NaMgCuF6 in P312 by HSE06 => unit cell volume 113.1 Å³, number of formula units Z 1
Ag2 Ge1 Mn1 S4 in No. 121 by r²SCAN => cell volume V (16 atoms) 353.4 Å³, volume per atom 22.09 Å³
Ca17CuMo5ReO36 in P1 by r²SCAN => unit cell volume 825.6 Å³, number of atoms in the cell 60, volume per atom 13.76 Å³
Pd1 Pt2 Ti5 in No. 115 by r²SCAN => unit-cell volume (Z = 1) 124.8 Å³